CoNbNiSi2 in F222, No. 22 by SevenNet-0 (machine-learned potential) (remark: doubtful: it relaxed to a cell whose proportions differ from the given one's by over 8%) -> unit cell volume 260.9 Å³, number of atoms in the cell 20, volume per atom 13.04 Å³